First-principles data

Formula & Symmetry & System & Method & Remark & Result \\
\hline
Er3CuSnS7 & P63 & Er on Sn's site & r2SCAN with HSE06 band edges & further charges may be stable & number of unpaired electrons outside 4f shells in charge state 0 1; number of unpaired electrons outside 4f shells in charge state -1 0.00 \\
NaDySe2 & R-3m & Mg on Dy's site & r2SCAN+rVV10 with HSE06 band edges & further charges may be stable & number of unpaired electrons outside 4f shells in charge state 0 1; number of unpaired electrons outside 4f shells in charge state -1 0.00 \\
Ca$_{4}$Si$_{2}$O$_{7}$F$_{2}$ & No. 14 & dysprosium substituting for calcium (Dy$_\text{Ca}$), 4e site (0.03, 0.08, 0.32) & r2SCAN with HSE06 band edges & - & number of unpaired electrons outside 4f shells in charge state +1 0.00; number of unpaired electrons outside 4f shells in charge state 0 1; number of unpaired electrons outside 4f shells in charge state -1 0.00 \\
BaTb$_{2}$S$_{4}$ & No. 62 & terbium monovacancy (V$_\text{Tb}$), 4c lattice site at (0.07, 0.25, 0.39) in reduced coordinates & r2SCAN+rVV10 with HSE06 band edges & further charges may be stable & number of unpaired electrons outside 4f shells in charge state +3 0.00; number of unpaired electrons outside 4f shells in charge state +1 0.00; number of unpaired electrons outside 4f shells in charge state -1 0.00; number of unpaired electrons outside 4f shells in charge state -2 1; number of unpaired electrons outside 4f shells in charge state -3 0.00 \\
Ca2Sb2S5 & P21/c & Pr on Ca's site, site 4e at 0.33 0.23 0.17 & r2SCAN+rVV10 with HSE06 band edges & further charges may be stable & number of unpaired electrons outside 4f shells in charge state +1 0.00; number of unpaired electrons outside 4f shells in charge state 0 1 \\
TmAcWO$_{6}$ & No. 149 & gadolinium substituting for actinium (Gd$_\text{Ac}$) & r2SCAN with HSE06 band edges & further charges may be stable & number of unpaired electrons outside 4f shells in charge state +2 0.00; number of unpaired electrons outside 4f shells in charge state +1 1; number of unpaired electrons outside 4f shells in charge state 0 0.00 \\
CdCN$_{2}$ & No. 166 & gadolinium substituting for cadmium (Gd$_\text{Cd}$) & r2SCAN with HSE06 band edges & - & number of unpaired electrons outside 4f shells in charge state +1 0.00; number of unpaired electrons outside 4f shells in charge state 0 1 \\
3R-AgAlO2 & - & substitutional Sm on the Ag site & r2SCAN with HSE06 band edges & further charges may be stable & number of unpaired electrons outside 4f shells in charge state +2 0.00; number of unpaired electrons outside 4f shells in charge state +1 1; number of unpaired electrons outside 4f shells in charge state 0 0.00 \\
HoCuS2 & Pnma & Cu on Ho's site & r2SCAN with HSE06 band edges & further charges may be stable & number of unpaired electrons outside 4f shells in charge state -1 1; number of unpaired electrons outside 4f shells in charge state -2 0.00 \\
Bi$_{6}$ZnO$_{7}$(PO$_{4}$)$_{2}$ & No. 5 & erbium substituting for bismuth (Er$_\text{Bi}$), 4c lattice site at (0.03, 0.54, 0.74) in reduced coordinates & r2SCAN with HSE06 band edges & - & number of unpaired electrons outside 4f shells in charge state +2 0.00; number of unpaired electrons outside 4f shells in charge state +1 1; number of unpaired electrons outside 4f shells in charge state 0 0.00 \\